Computed values

Formula	Symmetry	System	Functional	γ_surf [J/m2]
MgTiAu4	Cmmm	(010)-oriented surface, 17.2 Å thick film	r²SCAN	1.6